When SnGeSi22 (space group No. 1) is calculated with PET-OMAD-S (machine-learned potential), the unit cell volume (Z = 1) is 494.8 Å³ and the volume per atom is 20.62 Å³.
When AgAsSe (space group No. 11) is calculated with DFT (r2SCAN), the volume of the conventional unit cell (Z = 2) is 129.2 Å³ and the volume per atom is 21.54 Å³.
When Zr2GeSiTe2 (space group No. 115) is calculated with r2SCAN+rVV10, the volume of the conventional unit cell is 135.5 Å³ and the number of formula units Z is 1.
When YAu3 (space group No. 59) is calculated with PBE0, the unit cell volume (Z = 2) is 159.0 Å³.
When BaSnZr2O6 (space group Pmm2) is calculated with DFT-PBEsol, the cell volume V (Z = 1) is 145.1 Å³.
We ran SevenNet-0 (machine-learned potential) on In2AlPAs2 (space group I-4m2) and found that its unit-cell volume is 315.1 Å³ and its number of formula units Z is 2.
When Ru2Ge (space group No. 189) is calculated with DFT (r2SCAN), the conventional cell volume is 128.3 Å³ and the number of formula units Z is 3.
We ran BEEF-vdW on Nb4Co3Ni3Al2 (space group Pm) and found that its unit cell volume is 162.0 Å³ and its number of formula units Z is 1.
We ran DFT (r2SCAN) on KSrMn3As3 (space group P4/nmm) and found that its unit cell volume (16 atoms) is 365.8 Å³.
When Zr2Ta6Rh (space group Immm) is calculated with DFT (r2SCAN), the cell volume V is 330.2 Å³ and the number of atoms in the cell is 18.
We ran DFT-PBEsol on K2Sn2O3 (space group No. 155) and found that its volume of the conventional unit cell (hexagonal axes, Z = 3) is 442.1 Å³.
We ran PET-OMAD-S (machine-learned potential) on In3GaAsPSb2 (space group Cm) and found that its volume of the unit cell is 463.8 Å³, its number of atoms in the cell is 16 and its volume per atom is 28.99 Å³.